Calculated properties

r2SCAN+U gives monoclinic Ni5Te2O12 (space group No. 5) an electron DOS effective mass of 13 m₀, a 300 K effective density of conduction-band states N_C of 1.2e+21 per cm³, an energy distance to the next-lowest conduction band with the same spin orientation of 0.03 eV, a m_h* of 7.8 m₀, a valence-band density-of-states effective mass of 8.3 m₀ and a 300 K effective density of valence-band states N_V of 6e+20 per cm³.